Cu2CoO3 (space group Pmmn) was studied in r2SCAN+U, where its vibrational entropy at 50 K equals 7.8 J/(mol K), its vibrational entropy at 100 K equals 32.4 J/(mol K), its vibrational entropy at 200 K equals 85.8 J/(mol K), its vibrational entropy at 298 K equals 130.2 J/(mol K), its vibrational entropy at 600 K equals 223.8 J/(mol K) and its vibrational entropy at 1000 K equals 297.6 J/(mol K).
barium nickel fluoride (BaNiF4) (space group Cmc21, #36) was studied in r2SCAN+U, where its vibrational entropy at 50 K equals 16.8 J/(mol K), its vibrational entropy at 100 K equals 51.6 J/(mol K), its vibrational entropy at 200 K equals 117.6 J/(mol K), its vibrational entropy at 298 K equals 167.4 J/(mol K), its vibrational entropy at 600 K equals 265.2 J/(mol K) and its vibrational entropy at 1000 K equals 340.2 J/(mol K).
RhBiS (space group P213, #198) was studied in r²SCAN, where its vibrational entropy at 50 K equals 9.0 J/(mol K), its vibrational entropy at 100 K equals 30.3 J/(mol K), its vibrational entropy at 200 K equals 67.8 J/(mol K), its vibrational entropy at 298 K equals 94.5 J/(mol K), its vibrational entropy at 600 K equals 144.6 J/(mol K) and its vibrational entropy at 1000 K equals 182.4 J/(mol K).
Within r²SCAN, Al2GaN3 (space group Cc, #9) is found to have a vibrational entropy at 50 K of 1.8 J/(mol K), a vibrational entropy at 100 K of 10.2 J/(mol K), a vibrational entropy at 200 K of 39.6 J/(mol K), a vibrational entropy at 298 K of 71.4 J/(mol K), a vibrational entropy at 600 K of 151.8 J/(mol K) and a vibrational entropy at 1000 K of 222.0 J/(mol K).